{"compound": "Mg2Si5N8", "space_group": "Cc", "method": "r²SCAN", "C11 [GPa]": 321, "C12 [GPa]": 107, "C13 [GPa]": 89.7, "C22 [GPa]": 312, "C23 [GPa]": 75.3, "C33 [GPa]": 315}
{"compound": "barium iron tantalate (Ba₂FeTaO₆)", "space_group": "Fm3̄m", "system": "(100) slab, outermost layer Ba₂O₂, subsurface FeTaO₄, from the bulk band edges", "method": "HSE", "E_vac − E_CBM [eV]": 0.76}
{"compound": "TiRhGa", "space_group": "P6₃/mmc", "method": "r²SCAN", "density of electronic states at εF [per eV per atom]": 0.34}
{"compound": "La2AuGa7", "space_group": "P4mm", "method": "r²SCAN", "remark": "metallic, and in good metals electrons carry most of the heat", "Pugh's ductility index (B/G)": 2.33, "longitudinal sound velocity [km/s]": 4.02, "sound velocity vT (shear mode) [km/s]": 2.10, "mean acoustic wave velocity [km/s]": 2.35, "Debye temperature (ΘD) [K]": 256, "minimum phonon thermal conductivity [W/(m·K)]": 0.61}
{"compound": "Sn3O4", "space_group": "P42/mbc", "system": "at 300 K", "method": "r²SCAN", "phonon frequency below which 50% of the heat is carried [cm⁻¹]": 36, "phonon frequency below which 90% of the heat is carried [cm⁻¹]": 165}
{"compound": "PaSc₂Fe₂", "space_group": "Immm", "method": "r²SCAN", "reflectivity for light of wavelength 450 nm [%]": 56, "reflectivity for light of wavelength 550 nm [%]": 59, "reflectivity for light of wavelength 633 nm [%]": 60, "reflectivity for light of wavelength 650 nm [%]": 60}
{"compound": "Fe₂(CO₃)₃", "space_group": "R3", "method": "r²SCAN+U", "C15 [GPa]": -2.9}
{"compound": "nickel(II) telluride (NiTe)", "system": "freestanding sheet", "method": "N12-SX", "vacuum work function [eV]": 4.84}